According to r²SCAN, copper aluminum sulfide (CuAlS2) [P1] has a volume of the unit cell (16 atoms) of 294.2 Å³ and a volume per atom of 18.39 Å³.
According to PET-OMat-S (machine-learned potential), tantalum niobium telluride (TaNbTe8) [P422] has a volume of the conventional unit cell of 300.3 Å³, a number of formula units Z of 1 and a volume per atom of 30.03 Å³.
At the rMS-RPBEl level, Mg2Zr2Zn intermetallic [I4/mmm] shows a unit cell volume (Z = 2) of 209.1 Å³ and a volume per atom of 20.91 Å³.
According to r²SCAN, Rb2In7Bi [P-4m2] has a volume of the unit cell of 323.4 Å³, a number of atoms in the cell of 10 and a volume per atom of 32.34 Å³.
According to r²SCAN+SOC, silver boride (Ag2B) [P63/mmc] has a unit cell volume of 85.47 Å³ and a number of atoms in the cell of 6.
At the r²SCANh level, LaCoN3 [C2/m] shows a cell volume V (20 atoms) of 313.0 Å³.
According to optB86b-vdW, tantalum telluride (TaTe3) [P21/m] has a unit cell volume (8 atoms) of 221.3 Å³ and a volume per atom of 27.66 Å³.
According to r²SCAN, ZrVZn4 intermetallic [P63mc] has a unit cell volume (Z = 2) of 183.2 Å³.